Computed values

formula  symmetry  method  principal EFG component V_zz at the Mg site [×10²¹ V/m²]  Mg quadrupolar asymmetry parameter η_Q  unsigned quadrupole coupling constant (QCC) of Mg [MHz]  maximum magnesium nuclear quadrupole resonance (NQR) frequency [MHz]
hexagonal MgHf₅  P6̄2m  DFT (r2SCAN)  0.20  0.00  0.978  0.294